[rev-vdW-DF2] monoclinic Cr2NbSe5S [Cm]: shortest Se–neighbor distance in the first coordination shell = 2.465 Å, distance from selenium to the furthest atom in its first coordination sphere = 2.610 Å
[r2SCAN+D3(BJ)] monoclinic Mo2WS2Se4 [Cm]: shortest Se–neighbor distance in the first coordination shell = 2.517 Å, distance from selenium to the furthest atom in its first coordination sphere = 2.537 Å